Calculated properties

Hg1 P1 Sb1 (P3m1) by DFT-LDA → volume of the conventional unit cell (Z = 1) 66.71 Å³, volume per atom 22.24 Å³
Co1 S1 Se1 Ti3 Zr3 (P-6) by MACE-MPA-0 (machine-learned potential) → volume of the conventional unit cell (9 atoms) 151.4 Å³
Al3 As4 Ga1 (P-43m) by DFT (PBE) → volume of the conventional unit cell (8 atoms) 189.5 Å³
Pd2CuIn (P3m1) by PET-OMat-S (machine-learned potential) → volume of the conventional unit cell (Z = 1) 65.65 Å³
delafossite AgInO2 (R-3m) by PET-OMAD-S (machine-learned potential) → volume of the conventional unit cell (hexagonal axes, Z = 3) 176.1 Å³
Co1 Hf1 Ni1 Si2 (P4/nmm) by r2SCAN meta-GGA → volume of the conventional unit cell (10 atoms) 131.7 Å³
Ag3 Al4 La2 Mg1 (P-4m2) by r2SCAN meta-GGA → volume of the conventional unit cell 219.1 Å³, number of atoms in the cell 10
Ba3 S7 Sn2 (I4/mmm) by PET-OMat-S (machine-learned potential) → volume of the conventional unit cell 658.2 Å³, number of formula units Z 2
Ir1 Mo3 Pt2 (P4/mmm) by OFR2 → volume of the conventional unit cell (6 atoms) 89.26 Å³, volume per atom 14.88 Å³
Al3 In1 O4 (Amm2) by PBEsol+D3(BJ)-ATM → volume of the conventional unit cell 221.1 Å³, number of atoms in the cell 16
Au1 Ge3 Pd4 Sr2 (P-4m2) by r2SCAN meta-GGA → volume of the conventional unit cell (10 atoms) 201.7 Å³
Co4 Fe3 (R-3) by r2SCAN meta-GGA → volume of the conventional unit cell (hexagonal axes, 42 atoms) 476.7 Å³
Cr1 N5 Nb3 Ti1 (Imm2) by SevenNet-l3i5 (machine-learned potential) → volume of the conventional unit cell (20 atoms) 206.8 Å³
orthorhombic NiSi (Pnma) by DFT (PBEsol) → volume of the conventional unit cell (8 atoms) 94.40 Å³
Al1 Au2 Pa1 (Fm-3m) by r2SCAN meta-GGA → volume of the conventional unit cell (Z = 4) 324.6 Å³
Be2 Cu2 Te3 (I-4m2) by HSE06+D3 → volume of the conventional unit cell (Z = 2) 278.6 Å³
BaPb2Sn3Se6 (C2/m) by r2SCAN+rVV10 → volume of the conventional unit cell 705.1 Å³, number of formula units Z 2
RbCuCoF7 (P21) by r2SCAN+U → volume of the conventional unit cell (Z = 2) 271.6 Å³
Re1 Se2 Te2 W1 (P3m1) by r2SCAN+rVV10 → volume of the conventional unit cell (6 atoms) 138.6 Å³
As1 Cd2 Ge2 P3 (C2) by r2SCAN meta-GGA → volume of the conventional unit cell 370.2 Å³, number of atoms in the cell 16
Al2 In1 P1 Sb2 (P3m1) by DFT-LDA → volume of the conventional unit cell (6 atoms) 162.7 Å³
Li8 Pt1 (I4/mmm) by DFT (PBEsol) → volume of the conventional unit cell (Z = 2) 299.1 Å³, volume per atom 16.61 Å³
PtNiAl3 (P3m1) by PET-OMat-S (machine-learned potential) → volume of the conventional unit cell (Z = 1) 75.48 Å³
orthorhombic NaTaO3 (Pnma) by r2SCAN meta-GGA → volume of the conventional unit cell (20 atoms) 234.2 Å³, volume per atom 11.71 Å³